Simulation summary

With GGA-PBEsol, we obtain for the gallium scandium antimonide Ga₃Sc₂Sb₅ in Imm2, orthorhombic a theoretical density of 4.828 g/cm³, an average nearest-neighbour interatomic distance of 2.692 angstrom, a lattice parameter a of 4.372 angstrom, a b-axis length of 22.15 angstrom, a lattice constant c of 6.448 angstrom and an average distance from the Sc site to its 4 nearest neighbors of 2.830 angstrom.